Computed values

compound & symmetry & functional & plasma frequency [eV] & rms Fermi velocity [×10⁵ m/s] & resistivity times mean free path [×10⁻¹⁶ Ω m²] & lowest plasma frequency [eV] & highest plasma frequency [eV] & resistivity times mean free path along best axis [×10⁻¹⁶ Ω m²] \\
\hline
Ga16Pt3Y4 & P4/mmm & DFT (r2SCAN) & 3.37 & 5.95 & 27.4 & 2.15 & 3.84 & 21.6 \\
AlGeMn6 & P4/mmm & DFT (r2SCAN) & 3.39 & 3.60 & 16.5 & 1.67 & 3.98 & 12.0 \\
Cr3Ir4Ni & I4/mmm & DFT (r2SCAN) & 4.08 & 2.91 & 9.63 & 2.35 & 4.71 & 7.46 \\
Ga2MgRu2 & P4/mbm & DFT (r2SCAN) & 2.44 & 3.00 & 26.5 & 2.36 & 2.60 & 23.5 \\
CaLaNi2 & R3m & r2SCAN+rVV10 & 1.82 & 2.22 & 39.9 & 1.64 & 1.90 & 34.5 \\
AuIr2La6Te3 & C2/m & r2SCAN+rVV10 & 2.55 & 3.27 & 27.3 & 2.17 & 2.75 & 24.7 \\
SrTe6Y4 & Cmcm & r2SCAN+rVV10 & 2.40 & 4.57 & 41.3 & 0.58 & 2.93 & 27.8 \\
Ca3IrN3 & Cmcm & DFT (r2SCAN) & 1.50 & 1.76 & 41.9 & 0.69 & 1.77 & 29.5 \\